Computed values

- Am4OBr6 [P63mc]: r²SCAN+rVV10 Cv(50 K) 153 J/(mol K), Cv(100 K) 221 J/(mol K), Cv(200 K) 255 J/(mol K), Cv(298 K) 265 J/(mol K), Cv(600 K) 272 J/(mol K), Cv(1000 K) 274 J/(mol K)
- ordered Sn0.25Ge0.5Si0.25 [P-4m2, #115]: r²SCAN, harmonic r2SCAN first phonon gap ω_top/ω_bottom (no gap = 1) 1.28, zero-point energy (r2SCAN) 37.7 meV per atom, vib. entropy (298 K, r2SCAN) 31.0 J/(mol K), CV per unit volume at 298 K (r²SCAN, harmonic) 1.519 MJ/(m³·K)
- Ru6Zr5Mg [Immm, #71]: r2SCAN E_hull 0.0 meV per atom, cohesive energy 6.31 eV/atom, DOS(EF) 0.33 per eV per atom, band value of the electronic specific heat coefficient 9.2 mJ/(mol K²), calculated density 8.90 g/cm3
- titanium monosulfide (TiS) [Pnma, #62]: r2SCAN E_hull 59 meV per atom, cohesive energy 5.41 eV/atom, DOS(EF) 0.44 per eV per atom, band value of the electronic specific heat coefficient 2.06 mJ/(mol K²), calculated density 4.37 g/cm3; vs experimental value: TiS (hexagonal, P63/mmc): density = 4.46 g/cm³ (theoretical density)
- a-Al0.65Si0.16Hf0.1Zr0.09O1.68: r²SCAN+rVV10 (remark: a learned potential made the glass) vibrational entropy at 300 K 1.74 k_B per atom, ZPE 88.8 meV per atom
- ScNi4Zn [F-43m]: PBEsol+DMFT γ 12.132 mJ/(mol K²)
- Sr2Cu2CoO7 [P1]: r²SCAN+U E_hull 218 meV per atom, DOS(EF) 0.29 per eV per atom, band value of the electronic specific heat coefficient 8.2 mJ/(mol K²), calculated density 5.19 g/cm3
- Co7Y3Si2 [R-3m, #166]: r2SCAN E_hull 88 meV per atom, cohesive energy 4.88 eV/atom, DOS(EF) 0.61 per eV per atom, band value of the electronic specific heat coefficient 17.3 mJ/(mol K²), calculated density 6.99 g/cm3
- GaCoFeTi(110) surface [F-43m, #216], 4.1 Å film: PBEsol+DMFT γ 29.268 mJ/(mol K²)
- Mn2TiP12 [C2/c, #15]: r2SCAN E_hull 5 meV per atom, cohesive energy 3.85 eV/atom, DOS(EF) 0.12 per eV per atom, band value of the electronic specific heat coefficient 4.2 mJ/(mol K²), calculated density 3.93 g/cm3
- ZnNi2Si2 [I4/mmm]: PBEsol+DMFT γ 6.395 mJ/(mol K²)
- Sn3Zr2Y4N3 [C2/c, #15]: r2SCAN E_hull 124 meV per atom, cohesive energy 5.62 eV/atom, DOS(EF) 0.30 per eV per atom, band value of the electronic specific heat coefficient 8.5 mJ/(mol K²), calculated density 6.63 g/cm3, formation enthalpy with spin-orbit coupling -1.286 eV/atom
- β1-trinickel silicide (Ni3Si): PBEsol+DMFT γ 7.104 mJ/(mol K²)
- Mn4As6S3 [R3m, #160]: r2SCAN E_hull 208 meV per atom, cohesive energy 3.38 eV/atom, DOS(EF) 0.29 per eV per atom, band value of the electronic specific heat coefficient 8.8 mJ/(mol K²), calculated density 4.98 g/cm3
- strontium nitride bromide (Sr2NBr) [R-3m, #166]: PET-OMAD-S (machine-learned potential) average linear thermal expansion coefficient at 300 K 17.89 ×10⁻⁶ K⁻¹, mean Gruneisen parameter ⟨γ⟩ (300 K) 1.573, Cp at 300 K 96.08 J/(mol K), S_298.15 144.16 J/(mol K)
- dinickel germanide (Ni2Ge) [P-62m, #189]: PBEsol+DMFT γ 2.847 mJ/(mol K²)